r2SCAN meta-GGA run on half-Heusler ZrCoBi finished: unit-cell volume = 236.3 Å³, number of formula units Z = 4
GGA-PBE run on LaPtSb (P-6m2, #187) finished: unit-cell volume (3 atoms) = 77.24 Å³
r2SCAN meta-GGA run on CaY2Ag (P4mm, #99) finished: cell volume V (4 atoms) = 121.4 Å³
r2SCAN meta-GGA run on NiAl (P-6m2) finished: unit cell volume (Z = 1) = 24.31 Å³, volume per atom = 12.16 Å³
GGA-PBEsol run on Zn4Te3S (Amm2, #38) finished: conventional cell volume = 430.9 Å³, number of atoms in the cell = 16
r2SCAN+rVV10 run on CaGe2Cl4 (P-3m1, #164) finished: volume of the unit cell = 195.2 Å³, number of formula units Z = 1
GGA-PBEsol run on MoCu (Pmma, #51) finished: cell volume V = 53.62 Å³, number of formula units Z = 2
MACE-MPA-0+D3(BJ) (machine-learned potential) run on Pb2InGa3O8 (R-3m, #166) finished: cell volume (hexagonal axes) = 562.7 Å³, number of formula units Z = 3, volume per atom = 13.40 Å³